Crystal; Symmetry; System; Theory; Remark; Result
trigonal Ge2As2Te5; P-3m1, No. 164; neutral missing As atom (v_{As}), As-rich conditions; r²SCAN+rVV10; Another defect let the crystal relax to a form that is 4 meV per atom lower, so the crystal is unstable at 0 K, and these numbers are for the undistorted form; unrelaxed formation energy 0.92 eV
hexagonal Hf6CoGa2 intermetallic; P-62m, No. 189; neutral missing Hf atom (v_{Hf}), 3g position, fractional coordinates 0.75, 0, 0.5, Hf-rich chemical potential; r2SCAN meta-GGA; -; unrelaxed formation energy 3.52 eV
Chevrel-phase LaMo6Se8; -; neutral missing Mo atom (v_{Mo}), Mo-rich conditions; r2SCAN meta-GGA; -; unrelaxed formation energy 2.48 eV
monoclinic mercury cadmium oxide HgCd5O6; C2/m, No. 12; neutral missing Cd atom (v_{Cd}), Wyckoff position 2d at (0, 0.5, 0.5), in the Cd-rich limit; r2SCAN meta-GGA; -; unrelaxed formation energy 5.26 eV
zinc-blende Ge0.5Si0.5; -; neutral missing Si atom (v_{Si}), Si-rich conditions; r2SCAN meta-GGA; -; "unrelaxed formation energy 3.31 eV; change of net moment 0.0 μB"
orthorhombic ruthenium iridium oxide Ru3IrO8; Immm, No. 71; neutral missing Ru atom (v_{Ru}), Wyckoff position 4f at (0.25, 0.5, 0), in the Ru-rich limit; r2SCAN meta-GGA; -; "unrelaxed formation energy 6.12 eV; change of net moment -1.5 μB"
monoclinic Ag2CO3; -; neutral missing Ag atom (v_{Ag}), Ag-rich conditions; r2SCAN meta-GGA; -; unrelaxed formation energy 0.82 eV
tetragonal Sr2Cu2CoO2S2; I4/mmm, No. 139; neutral missing O atom (v_{O}), O-rich conditions; r2SCAN meta-GGA; -; "unrelaxed formation energy 5.25 eV; change of net moment 0.0 μB"
Heusler Co2TiAl; -; neutral missing Co atom (v_{Co}), Co-rich conditions; r2SCAN meta-GGA; -; "unrelaxed formation energy 1.78 eV; change of net moment 1.8 μB"
BaErCuS3; Cmcm; neutral S vacancy, site 4c at 0 0.94 0.25, S-rich; r2SCAN meta-GGA; -; "unrelaxed formation energy 4.62 eV; change of net moment without 4f moments 0.0 μB"
orthorhombic BaAgP3O9; P212121, No. 19; neutral missing Ag atom (v_{Ag}), Ag-rich conditions; r2SCAN meta-GGA; -; unrelaxed formation energy 1.42 eV
BaLa2MnS5; I4/mcm; neutral S vacancy, site 4c at 0 0 0, S-rich; r2SCAN meta-GGA; -; unrelaxed formation energy 4.28 eV
rhombohedral Y2Co7 intermetallic; R-3m, No. 166; neutral missing Y atom (v_{Y}), Y-rich growth conditions, 6c site at fractional coordinates (0, 0, 0.35); r2SCAN meta-GGA; Another defect let the crystal relax to a form that is 4 meV per atom lower, so the crystal may be unstable, though in a metal so small a gain may come from the sampling of k-points; "unrelaxed formation energy 2.74 eV; change of net moment 1.9 μB"
Sc2Zr2N3; C2/m; neutral N vacancy, site 2a at 0 0 0, N-rich; r2SCAN meta-GGA; -; "unrelaxed formation energy 4.64 eV; change of net moment 0.0 μB"
rhombohedral titanium carbide Ti8C5; R-3m, No. 166; neutral missing C atom (v_{C}), 3b site (0, 0, 0.5), under C-rich conditions; r2SCAN meta-GGA; -; "unrelaxed formation energy 2.28 eV; change of net moment 0.0 μB"
orthorhombic calcium niobium oxide CaNb2O4; Pbcm, No. 57; neutral missing O atom (v_{O}), Wyckoff position 4d at (0.49, 0.64, 0.25), in the O-rich limit; r2SCAN meta-GGA; -; "unrelaxed formation energy 5.98 eV; change of net moment 0.0 μB"